First-principles data

DFT-HSE06 run on HgP2 (P63/mmc) (remark: doubtful) finished: calculated Eg = 0.43 eV
DFT-PBEsol run on In2Mg (R32) finished: calculated Eg = 0.00 eV
DFT-HSE06 run on AuAg2F6 (P21/c) finished: calculated Eg = 0.27 eV
DFT-HSE06 run on InAlSe2 (Cm) finished: calculated Eg = 1.17 eV
an optimally tuned hybrid with spin-orbit coupling run on Cs3In5Ga4 (I-4m2) finished: calculated Eg = 0.33 eV
DFT-HSE06 run on rubidium chloride (Pm-3m) finished: calculated Eg = 6.50 eV [observed: RbCl (rock salt, Fm-3m): band gap 8.5 eV (mostly low-temperature values)]
DFT-HSE06 run on Pu2Cl3F2 (C2/m) finished: calculated Eg = 0.38 eV
DFT-HSE06 run on CdBi2O6 (P321) finished: calculated Eg = 0.91 eV
DFT-PBEsol run on Mn4Pt (I4/m) (remark: not the ground state; doubtful) finished: calculated Eg = 0.00 eV
HSE06+D3(BJ) run on NbSiSe (P4/nmm), +1.6% biaxial strain in the (001) plane, other dimensions held finished: calculated Eg = 0.00 eV
DFT-r2SCAN run on Sr2Ni3PdSn4 (P-4m2) finished: calculated Eg = 0.00 eV
DFT-HSE06 run on Cu2CdGeTe3.6Se0.4 (I-42m), statistically disordered mixed crystal finished: calculated Eg = 0.72 eV